Compound; Symmetry; Method; Remark; Result
rhombohedral Al1 Lu2 O6 Sc1; R-3; PET-OMAD-S (machine-learned potential); -; "unit cell volume (hexagonal axes) 343.7 Å³; number of formula units Z 3"
hexagonal gallium arsenide; P6₃/mmc; LDA; -; "unit cell volume (Z = 2) 100.6 Å³; volume per atom 25.15 Å³"
orthorhombic Mg1 O4 Zn3; Amm2; CHGNet 0.3.0 (machine-learned potential); -; unit cell volume (16 atoms) 206.5 Å³
NiZnP; F-43m; r²SCAN+rVV10; -; "unit cell volume 161.3 Å³; number of formula units Z 4; volume per atom 13.44 Å³"
orthorhombic silver tungstate; Pnnm; HSE06; -; "unit cell volume (Z = 8) 801.9 Å³; volume per atom 14.32 Å³"
triclinic Ba2 Se3; P-1; GAM; doubtful: it relaxed to a cell whose proportions differ from the given one's by over 8%; unit cell volume (Z = 1) 182.9 Å³
monoclinic Hg1 La2 Mn1 O6; P2₁/c; PBE; -; "unit cell volume 273.8 Å³; number of formula units Z 2"
tetradymite-type Sb₂SeTe₂; R-3m; PBE+D3(BJ); -; "unit cell volume (hexagonal axes) 445.2 Å³; number of atoms in the cell 15; volume per atom 29.68 Å³"